Computed values

| formula | symmetry | case | functional | result | measured |
|---|---|---|---|---|---|
| F-43m ZnSe(110) on P4mm BaTiO3(110) | - | - | r²SCAN+rVV10 | work of separation 1.06 J/m²; shortest distance across 2.00 Å; interface dipole 1.89 eV | - |
| orthorhombic Zr2N2Te | Immm, orthorhombic | +3% (001) biaxial strain | HSE06 hybrid DFT | onset of strong absorption (10 per μm) 3.036 eV; reflectance at 589 nm 26.21 %; refractive index at 589 nm 3.096; extinction coefficient at 589 nm 0.066; refractive index at 193 nm 1.873; extinction coefficient at 193 nm 1.556 | - |
| Ba2CaCr2O6 | I4/mmm | - | r²SCAN+U | net magnetic moment 0.0 μB per atom | - |
| β-strontium imide | - | positive charge carriers (holes) | HSE06 with spin–orbit coupling | highest power factor over relaxation time (with a coefficient of at least 100 microvolt per K, 300 K) 11 ×10¹⁰ W/(m K² s) | - |
| (La2O3)0.426(SiO2)0.529(Y2O3)0.044 glass | - | - | a learned potential | density 5.047 g/cm³; number density 66.283 atoms/nm³; mean coordination of the cations 6.056 | - |
| NaCl-type manganese telluride | - | calculated at 300 K | r²SCAN+rVV10 | frequency below which heat is carried (50%) 49 cm-1; frequency below which heat is carried (90%) 98 cm-1 | - |
| B-niobium(V) oxide | - | - | Boltzmann equation in r²SCAN | share of the lattice thermal conductivity that is tunnelling between modes at 300 K by the Boltzmann equation in r2SCAN 7.00 %; ratio of the lattice thermal conductivity in r2SCAN at 300 K in the best direction to that in the worst 1.5; lattice thermal conductivity in r2SCAN at 300 K in the worst direction 5.61 W/(m K); mean width of the phonons, as a share of their frequency, in r2SCAN at 300 K 2.1 %; mean lattice thermal conductivity at 300 K by the Boltzmann equation in r2SCAN 7.06 W/(m K) | Nb2O5 (amorphous): thermal conductivity 1 W/(m K) (film, 298 K, before heating, picosecond thermoreflectance) |
| antiperovskite Sr3GeO | Pnma, orthorhombic | interstitial H (H_i), in the growth limit that most favours this defect | r²SCAN+rVV10 with HSE06 band edges | formation energy with Fermi level in mid gap 1.00 eV | - |
| monoclinic SrRu(PO4)2 | C2/m, monoclinic | - | r2SCAN meta-GGA | shear modulus 46.5 GPa; Young's modulus 116 GPa; Poisson ratio 0.25; density 4.08 g/cm³; hydrostatic bulk modulus 68.3 GPa; universal anisotropy index 0.98 | - |
| HfPtNiSi2 | I-4m2 | - | r2SCAN meta-GGA | volume 15 Å³ per atom | - |
| rhombohedral BaAl2Sb2O7 | R32, rhombohedral | calculated at 300 K | r2SCAN meta-GGA | median free path (heat carriers) 16 nm; median speed (heat carriers) 2.1 km/s; median lifetime (heat carriers) 7.5 ps | - |
| InGaO2 | R-3m | - | r2SCAN meta-GGA | elastic constant (C11) 283 GPa; elastic constant (C12) 96.7 GPa; elastic constant (C13) 60.2 GPa; elastic constant (C33) 410 GPa; elastic constant (C44) 52.8 GPa; elastic constant (C14) 5.2 GPa | - |